compound & case & theory & remark & dopant-induced potential step at the SiO$_{2}$/Si$_{0.75}$Ge$_{0.25}$ interface (positive when SiO$_{2}$ bands rise relative to Si$_{0.75}$Ge$_{0.25}$) [eV] \\
\hline
copper interstitial at the interface between SiO$_{2}$ and the Si$_{0.75}$Ge$_{0.25}$(001) substrate & 0.83×10¹⁴ atoms/cm² & r2SCAN & a nearly equal site gives another shift; includes band bending; an idealized interface; this method failed its lab check & -0.26 \\